First-principles data

- manganese iron boride MnFeB$_3$ (Cmcm, no. 63): DFT (PBEsol) cell volume (20 atoms) 149.6 Å³
- ordered In$_{0.2}$Ga$_{0.6}$Al$_{0.2}$N (R3m, no. 160): DFT (PBEsol) cell volume (hexagonal axes, 30 atoms) 359.3 Å³, volume per atom 11.98 Å³
- tantalum vanadium germanide Ta$_3$V$_7$Ge$_6$ (P$\bar{6}$2m, no. 189): DFT (PBE) cell volume V (16 atoms) 239.3 Å³
- thulium cobalt bromide TmCoBr (P$\bar{3}$m1, no. 164): r²SCAN+rVV10 cell volume V (Z = 2) 136.8 Å³
- KBa2O6Br (Fm-3m): MACE-MPA-0 (machine-learned potential) unit cell volume (Z = 4) 618.2 Å³
- YNi$_2$SiP (I4mm, no. 107): r2SCAN meta-GGA unit cell volume (10 atoms) 142.9 Å³, volume per atom 14.29 Å³
- TaTi2WMo2 (P4/mmm): r2SCAN meta-GGA cell volume (Z = 1) 96.45 Å³, volume per atom 16.08 Å³
- boron phosphide (P6$_3$/mmc, no. 194): r²SCAN+rVV10 cell volume (Z = 2) 64.56 Å³
- chalcopyrite cadmium silicon arsenide: PET-MAD-S 1.6 (machine-learned potential) volume of the unit cell (Z = 4) 383.6 Å³, volume per atom 23.97 Å³
- calcium beryllium germanide Ca$_3$Be$_2$Ge$_4$ (C2/m, no. 12): r2SCAN meta-GGA volume of the unit cell 363.2 Å³, number of atoms in the cell 18
- cesium rubidium osmium oxide Cs$_2$Rb$_3$OsO$_6$ (C2/m, no. 12): r2SCAN meta-GGA unit-cell volume 492.5 Å³, number of formula units Z 2
- lanthanum gallium oxide LaGaO (Cmcm, no. 63): r2SCAN meta-GGA unit cell volume (12 atoms) 258.1 Å³, volume per atom 21.51 Å³